Computed values

Formula	Space group	System	Functional	Result	expt.
MgCl2·6H2O	C2/m	-	r2SCAN+rVV10	Vzz(Mg) 0.141 ×10²¹ V/m²; asymmetry parameter of the electric field gradient at Mg 0.15; magnitude of the Mg quadrupole coupling constant 0.678 MHz; highest-frequency Mg NQR line 0.202 MHz; Vzz(Cl) 2.27 ×10²¹ V/m²; asymmetry parameter of the electric field gradient at Cl 0.05	-
TlCm5Se8	I-4	-	r2SCAN+rVV10	onset of opposite-spin states below the top of the valence band 0.06 eV; energy of the other spin channel's band edge above the conduction band minimum 0.09 eV	-
AlB2N3	Imm2	at 5 GPa	hybrid DFT (HSE06)	computed minimum direct band gap 4.822 eV	-
PuOBr2	Immm	-	r2SCAN+rVV10	Pu-projected spin moment magnitude from a calculation with spin-orbit coupling 3.28 μB; net spin moment with SOC 3.85 μB per formula unit	-
CoGeTe3	R-3	-	r2SCAN+rVV10	Vzz(Co) 0.013 ×10²¹ V/m²; asymmetry parameter of the electric field gradient at Co 0.00; magnitude of the Co quadrupole coupling constant 0.132 MHz; highest-frequency Co NQR line 0.028 MHz; Vzz(Ge) -7.13 ×10²¹ V/m²; asymmetry parameter of the electric field gradient at Ge 0.00	-
Eu4Sb2O	I4/mmm	-	r2SCAN+rVV10	net spin moment with SOC 27.90 μB per formula unit	-
CsTe2F9	P-1	-	r2SCAN+rVV10	energy above the ground-state hull 0.0 meV per atom; E_coh per atom 3.63 eV/atom; density 4.52 g cm⁻³; spin-orbit-corrected formation energy per atom -2.470 eV/atom	-
Ga4Cu4Y3	Immm	-	DFT (r2SCAN)	atomic volume 17.9 A^3/atom	-
Zr2NiCu	P21/m	(001) surface, 11.9 Å film	DFT-PBEsol	density of states N(E) averaged over approximately EF ± 0.2 eV 1.060 states/eV per atom	-
PtPu	Cmcm	-	HLE17	magnetic moment per atom 2.97 μ_B/atom	saturation moment per atom = 0.1 μB (CrB type, approximate, magnetization)
ULi2Cs3Br9	P-3m1	-	r2SCAN+U shifted to the HSE06 gap	direct absorption onset at α = 1 μm⁻¹ 3.73 eV; computed blueshift of the absorption onset from the bandgap 0.80 eV; direct absorption onset at α = 10 μm⁻¹ 5.01 eV; direct absorption coefficient at 589 nm 0.00 per μm; ideal solar conversion efficiency of a 0.5 micron thick PV cell without phonon-assisted absorption 1.1 %	-
GaPd4	Fdd2	-	DFT (r2SCAN)	per-atom electron population of the occupied Pd(4d) states 9.3; palladium 4d band centre (filled states only, Fermi level at zero) -2.66 eV; per-atom electron population of the occupied Ga(4s) states 1.2; gallium 4s band centre (filled states only, Fermi level at zero) -7.01 eV; per-atom electron population of the occupied Ga(4p) states 2.0; gallium 4p band centre (filled states only, Fermi level at zero) -3.78 eV	-